Simulation summary

We ran EAM (force field) on L12 Pd$_3$Ti and found that its unit-cell volume is 62.91 Å³, its number of formula units Z is 1 and its volume per atom is 15.73 Å³.
We ran HSE06 on Fr2NaAsBr6 in Fm-3m and found that its cell volume V (40 atoms) is 1425 Å³.
We ran r2SCAN+D3(BJ) on Zn$_2$CdS$_3$ in P31m, trigonal and found that its unit cell volume (Z = 2) is 252.8 Å³.
When AuHg$_3$Pt$_4$Zr in Fmm2, orthorhombic is calculated with PBEsol, the unit cell volume (36 atoms) is 627.5 Å³.
When titanium(III) nitride (TiN) is calculated with r²SCAN, the cell volume V is 75.76 Å³, the number of atoms in the cell is 8 and the volume per atom is 9.470 Å³.
When W$_3$O$_5$Se$_4$ in Amm2, orthorhombic is calculated with rev-vdW-DF2, the unit cell volume (24 atoms) is 536.9 Å³.
We ran r2SCAN+D3(BJ) on Nb2Se3 in P3m1 and found that its volume of the unit cell is 100.5 Å³ and its number of atoms in the cell is 5.
We ran r²SCAN on RhNbHf$_2$ in P4/mmm, tetragonal and found that its cell volume (4 atoms) is 73.00 Å³.
When GaInAs$_2$ in C2, monoclinic is calculated with MACE-MPA-0 (machine-learned potential), the unit cell volume is 640.6 Å³ and the number of atoms in the cell is 24.
When HfZr3C in Pm-3m is calculated with BEEF-vdW, the cell volume V is 98.30 Å³ and the number of atoms in the cell is 5.
When Sn$_6$SiGe$_3$ in Imm2, orthorhombic is calculated with PET-OMAD-S (machine-learned potential), the volume of the unit cell is 581.2 Å³, the number of formula units Z is 2 and the volume per atom is 29.06 Å³.
We ran PBEsol on Co$_3$Fe$_2$MnSi$_6$ in C2/m, monoclinic and found that its unit cell volume (Z = 2) is 248.3 Å³.
When CuAgTa$_2$ in P4mm, tetragonal is calculated with TM (remark: doubtful: the cell isn't fully relaxed), the cell volume V is 64.59 Å³ and the number of atoms in the cell is 4.
We ran PBEsol on ScYSi$_2$O$_7$ in C2, monoclinic and found that its cell volume (Z = 2) is 266.8 Å³.
We ran PBEsol on Zn$_7$Se$_4$S$_2$Te in Cm, monoclinic and found that its cell volume is 619.3 Å³ and its number of formula units Z is 2.
When NiBaTe$_2$O$_8$ in R$\bar{3}$, rhombohedral is calculated with LDA, the conventional cell volume (hexagonal axes, 36 atoms) is 480.8 Å³.